First-principles data

Within r2SCAN meta-GGA, PtO2 (platinum oxide) (space group P6_3mc, hexagonal) (remark: signs depend on the cell's orientation) is found to have a NLO coefficient d31 of -5.10 pm/V and a NLO coefficient d33 of -3.06 pm/V.
Hf3Co2Rh intermetallic (space group Cmmm, orthorhombic) was studied in r2SCAN meta-GGA, where its m(Co) equals 1.55 μB and its m(Rh) equals 0.22 μB.
MgPdZn6 intermetallic (space group C2/m, monoclinic) was studied in r2SCAN meta-GGA, where its Pd 4d PDOS per atom integrated over occupied states equals 9.6, its centre of gravity of the occupied Pd 4d states with respect to the Fermi energy equals -3.49 eV, its Zn 3d PDOS per atom integrated over occupied states equals 10 and its centre of gravity of the occupied Zn 3d states with respect to the Fermi energy equals -7.82 eV.
Within r2SCAN+U, Ni3(AsO4)2 (space group Cmce, orthorhombic) is found to have a magnetization M of 0.15 Bohr magnetons per atom.